Calculated properties

compound & symmetry & case & method & result \\
\hline
NiRu$_2$CoLa$_2$ & C2/m & in the La$_2$IrRu$_2$Ni lattice & PBEsol+DMFT & Sommerfeld constant 25.338 mJ/(mol K²) \\
Cu$_2$Co$_5$ (11-20) & R-3m & 3.7 Å thin film & PBEsol+DMFT & Sommerfeld constant 300.65 mJ/(mol K²) \\
GaRuNiHf & F-43m & - & DFT (r2SCAN) & E above hull 86 meV atom⁻¹; E$_{coh}$ per atom 5.59 eV per atom; Fermi-level density of states 0.58 per eV per atom; bare electronic specific heat coefficient γ 5.52 mJ/(mol K²); ρ$_{calc}$ 11.63 g cm⁻³; formation energy per atom including spin-orbit coupling -0.557 eV per atom \\
Zn$_5$Pd & Cmmm & - & DFT (r2SCAN) & E above hull 33 meV atom⁻¹; E$_{coh}$ per atom 2.15 eV per atom; Fermi-level density of states 0.24 per eV per atom; bare electronic specific heat coefficient γ 3.36 mJ/(mol K²); ρ$_{calc}$ 8.64 g cm⁻³ \\
Ga$_2$ZnNi$_2$ & P-3m1 & - & DFT (r2SCAN) & E above hull 29 meV atom⁻¹; E$_{coh}$ per atom 3.64 eV per atom; Fermi-level density of states 0.36 per eV per atom; bare electronic specific heat coefficient γ 4.30 mJ/(mol K²); ρ$_{calc}$ 7.93 g cm⁻³ \\
Co$_2$PrB$_2$ (101) & I4/mmm & 6.6 Å thin film & PBEsol+DMFT & Sommerfeld constant 13.745 mJ/(mol K²) \\
WMo3 & Fm-3m & - & DFT (r2SCAN) & volume V at T = 300 K 15.79 Å³/atom; crystal density (300 K) 12.40 g cm⁻³; B$_{static}$ 284 GPa; incompressibility at 0 K 281 GPa; incompressibility at 300 K 279 GPa; C$_p$(300 K) 94.8 J/(mol K) \\
Zn$_2$CuY$_8$ & C2/m & - & DFT (r2SCAN) & E above hull 53 meV atom⁻¹; E$_{coh}$ per atom 3.76 eV per atom; Fermi-level density of states 0.65 per eV per atom; bare electronic specific heat coefficient γ 16.8 mJ/(mol K²); ρ$_{calc}$ 5.08 g cm⁻³ \\